Simulation summary

Formula & Space group & Theory & Remark & Result \\
\hline
HgPb6STe6 & R3m & GFN1-xTB (tight binding) & - & volume of the unit cell (hexagonal axes, 42 atoms) 1199 Å³; volume per atom 28.54 Å³ \\
ZnLiNaS2 & P3m1 & r²SCAN & - & volume of the unit cell 90.95 Å³; number of formula units Z 1 \\
Ge4S3Se3Te2 & P3m1 & rVV10 & - & volume of the unit cell 288.9 Å³; number of formula units Z 1 \\
HfMg3O5 & P-1 & r²SCAN & - & volume of the unit cell 751.7 Å³; number of atoms in the cell 72 \\
SnAl2O5 & Cmcm & r²SCAN & - & volume of the unit cell 350.1 Å³; number of atoms in the cell 32 \\
MgLu2N & P63/mmc & r²SCAN & - & volume of the unit cell 160.7 Å³; number of formula units Z 2; volume per atom 20.09 Å³ \\
cubic AlLiK2F6 & Fm-3m & r²SCAN & - & volume of the unit cell 477.6 Å³; number of formula units Z 4 \\
Fe6Co2N & I4/mmm & PBEsol & - & volume of the unit cell 188.0 Å³; number of formula units Z 2 \\
BiSn3Ag4Sr2 & P-4m2 & r²SCAN & - & volume of the unit cell 263.0 Å³; number of formula units Z 1 \\
Sn3La5C & P6_3/mcm & r²SCAN & - & volume of the unit cell 550.3 Å³; number of atoms in the cell 18; volume per atom 30.57 Å³ \\
HfTiNbCu & P4mm & vdW-DF3-opt1 & - & volume of the unit cell (4 atoms) 66.34 Å³ \\
BiInVF6 & P3 & MACE-MPA-0 (machine-learned potential) & doubtful: it relaxed to a cell whose proportions differ from the given one's by over 8% & volume of the unit cell (Z = 1) 186.4 Å³ \\
WCoSi & F-43m & r²SCAN+rVV10 & - & volume of the unit cell (12 atoms) 167.4 Å³ \\
Cu4MnTeSe3 & Cm & PET-OMat-S (machine-learned potential) & - & volume of the unit cell (Z = 2) 372.4 Å³ \\
TaW3 & Immm & r²SCAN & - & volume of the unit cell 130.6 Å³; number of atoms in the cell 8 \\
hexagonal FeGe & P6/mmm & PET-OMat-S (machine-learned potential) & - & volume of the unit cell (6 atoms) 86.43 Å³ \\